First-principles data

| Crystal | Symmetry | Method | Result |
|---|---|---|---|
| Ta2WMo6 | #12 | DFT (r2SCAN) | ε_2 at 3 eV excluding the intraband (Drude) term 22; ε_2 at 5 eV excluding the intraband (Drude) term 21 |
| V6NiIr | #200 | DFT (r2SCAN) | ε_2 at 0.5 eV excluding the intraband (Drude) term 106; ε_2 at 0.75 eV excluding the intraband (Drude) term 79; ε_2 at 1 eV excluding the intraband (Drude) term 63; ε_2 at 1.25 eV excluding the intraband (Drude) term 63; ε_2 at 1.5 eV excluding the intraband (Drude) term 56; ε_2 at 2 eV excluding the intraband (Drude) term 36 |
| ScMn2Si2 | #139 | DFT (r2SCAN) | ε_2 at 3 eV excluding the intraband (Drude) term 12; ε_2 at 5 eV excluding the intraband (Drude) term 8.9 |
| Sc4Rh2PdAg | #166 | DFT (r2SCAN) | ε_2 at 0.5 eV excluding the intraband (Drude) term 88; ε_2 at 0.75 eV excluding the intraband (Drude) term 37; ε_2 at 1 eV excluding the intraband (Drude) term 22; ε_2 at 1.25 eV excluding the intraband (Drude) term 12; ε_2 at 1.5 eV excluding the intraband (Drude) term 9.1; ε_2 at 2 eV excluding the intraband (Drude) term 9.1 |
| Pt3GaO8 | #166 | r2SCAN+rVV10 | ε_2 at 3 eV excluding the intraband (Drude) term 2.5; ε_2 at 5 eV excluding the intraband (Drude) term 8.2 |
| Sc2Ru5SnB2 | #127 | DFT (r2SCAN) | ε_2 at 3 eV excluding the intraband (Drude) term 19; ε_2 at 5 eV excluding the intraband (Drude) term 11 |
| LaY3B24 | #123 | DFT (r2SCAN) | ε_2 at 3 eV excluding the intraband (Drude) term 6.6; ε_2 at 5 eV excluding the intraband (Drude) term 8.5 |
| CaLaPtGa | #38 | DFT (r2SCAN) | ε_2 at 3 eV excluding the intraband (Drude) term 8.8; ε_2 at 5 eV excluding the intraband (Drude) term 5.5 |